| Formula | Symmetry | System | Theory | Remark | Result |
|---|---|---|---|---|---|
| Mg2Nb2O7 | C2/m | conduction electrons | HSE06+SOC | - | thermopower at 600 K for a doping level of 1e+18 cm⁻³ -693 uV/K; thermopower at 600 K for a doping level of 1e+19 cm⁻³ -495 uV/K; thermopower at 600 K for a doping level of 1e+20 cm⁻³ -300 uV/K; thermopower at 600 K for a doping level of 1e+21 cm⁻³ -124 uV/K |
| Sr2Sn3O8 | P63mc | - | r2SCAN | - | shear modulus 29.9 GPa; Young modulus 82.0 GPa; Poisson's ratio 0.37; ρ_calc 5.43 g/cm³; bulk modulus of elasticity 105 GPa; universal anisotropy index A^U 1.1 |
| Ba8Sb3AsBr4 | R-3m | - | r2SCAN+rVV10 | - | formation energy relative to the convex hull 28 meV/atom; cohesive energy (E_coh) 4.01 eV/atom; ρ_calc 4.73 g/cm³; ΔH_f (incl. SOC) -1.812 eV/atom |
| HfMoP | P-62m | - | r2SCAN | - | ħω_p 2.57 eV; root-mean-square Fermi velocity 3.49 ×10⁵ m/s; product of electrical resistivity ρ and carrier mean free path λ 27.6 ×10⁻¹⁶ Ω m²; minimum plasma frequency 2.12 eV; ħω_p (max) 3.31 eV; resistivity–mean free path product along the best axis 16.9 ×10⁻¹⁶ Ω m² |
| Ra2MnB6O12 | R-3 | - | r2SCAN+U | - | Mn atomic magnetic moment μ(Mn) 4.33 μB |
| Ba2FeTaO6 | Fm-3m | neutral Fe vacancy, 40-atom cell | HSE06 | not the ground state; doubtful: the moment doesn't fit the electron count, so bands are partly filled on this k-mesh | theoretical widest DOS gap near the Fermi level E_F 1.940 eV; theoretical E_LUMO − E_HOMO 0.000 eV; net μ_spin per cell 16.99 μB; highest spin magnetic moment among all atomic sites 4.189 μB |
| LaVNiP2 | I-4m2 | - | r2SCAN+SOC | - | spin-only magnetisation 0.27 T |
| La2ZrRh4As3 | P-4m2 | - | r2SCAN | - | imaginary part of the interband dielectric function at 0.5 eV 40; imaginary part of the interband dielectric function at 0.75 eV 27; imaginary part of the interband dielectric function at 1 eV 21; imaginary part of the interband dielectric function at 1.25 eV 20; imaginary part of the interband dielectric function at 1.5 eV 18; imaginary part of the interband dielectric function at 2 eV 18 |
| I4/mmm In(101) on I-42d AgAlS2(101) | - | - | r2SCAN+rVV10 with HSE06 band edges | this method failed a lab check: a barrier's change between two metals on one substrate | electron Schottky barrier 1.56 eV; hole Schottky barrier 1.64 eV |
| RbLuMgS3 | Cmcm | - | r2SCAN+rVV10 shifted to the HSE06 gap | - | threshold energy for direct absorption of 1 per micrometer 4.07 eV; theoretical onset–gap separation (E_onset − E_gap) 0.11 eV; threshold energy for direct absorption of 10 per micrometer 4.55 eV; absorption coefficient at 589 nm from direct transitions 0.00 per μm; theoretical maximum power conversion efficiency of a 0.5 μm thick solar cell from direct absorption 0.0 % |
| Sc3BiAsO | P21/m | - | r2SCAN | - | occupation n_4s per As atom 1.6; mean energy of the filled arsenic 4s states measured from the Fermi level -11.50 eV; occupation n_4p per As atom 4.1; mean energy of the filled arsenic 4p states measured from the Fermi level -3.37 eV; occupation n_2p per O atom 4.9; mean energy of the filled oxygen 2p states measured from the Fermi level -6.22 eV |
| Pd6AgAu | P4/mmm | - | r2SCAN | - | imaginary part of the interband dielectric function at 0.5 eV 60; imaginary part of the interband dielectric function at 0.75 eV 38; imaginary part of the interband dielectric function at 1 eV 32; imaginary part of the interband dielectric function at 1.25 eV 26; imaginary part of the interband dielectric function at 1.5 eV 23; imaginary part of the interband dielectric function at 2 eV 16 |
| FeSi (iron monosilicide) | P6/mmm | - | PBEsol+DMFT | - | maximum long-time d-shell magnetic moment in the paramagnetic phase 0.792 μB; max. instantaneous d moment 1.796 μB; quasiparticle mass enhancement 2.137 |
| KBO2 | R-3c | Ge substituting for B, 1 in 12 | PBEsol | - | net μ_spin per cell 1 μB; highest spin magnetic moment among all atomic sites 0.176 μB |
| Bi4Nb2O11(010) | P-1 | BiO-terminated, with O beneath | r2SCAN | - | mean tensile surface stress (τ_11 + τ_22)/2 0.3 N/m |
| MgCr2O(PO4)2 | Pnma | - | HSE06 | - | theoretical E_g^dir 3.98 eV |
| Y3Rh2Si2 | Pbcm | - | r2SCAN | - | stiffness matrix element C44 56.1 GPa; stiffness matrix element C55 55.9 GPa; stiffness matrix element C66 44.5 GPa |
| Ge3Si7 | I-4m2 | - | HSE06 | - | formation energy per atom 0.0 eV/atom |
| YTiNb2Ge2 | P4mm | using the YScNb2Ge2 cell parameters | HSEsol | - | density of states N(E) averaged over approximately E_F ± 0.2 eV 0.617 states/eV per atom |
| Ba2Au3Ge5 | Ibam | - | r2SCAN | - | occupation n_5p per Ba atom 6.0; mean energy of the filled barium 5p states measured from the Fermi level -13.65 eV; occupation n_5d per Au atom 9.6; mean energy of the filled gold 5d states measured from the Fermi level -5.01 eV; occupation n_4s per Ge atom 1.6; mean energy of the filled germanium 4s states measured from the Fermi level -8.36 eV |
| Li3LuP2 | P-3m1 | - | HSE06 | - | theoretical bandgap 0.8 eV |
| Y2OS2 | P21/c | N on the O site (N_O) | r2SCAN with HSE06 band edges | - | (+3/+2) level relative to the valence band maximum 0.21 eV; (+3/+2) level's depth below the conduction band minimum 3.37 eV; (+2/+1) level relative to the valence band maximum 0.42 eV; (+2/+1) level's depth below the conduction band minimum 3.16 eV; (+1/−1) level relative to the valence band maximum 0.94 eV; (+1/−1) level's depth below the conduction band minimum 2.65 eV |
| BaSb2Te4 | C2/m | - | r2SCAN+rVV10 | - | theoretical bandgap 0.9 eV |
| SrIrTeO6 | P312 | - | r2SCAN | - | largest magnetic moment from the spin density integrated over an atomic sphere 0.46 μB |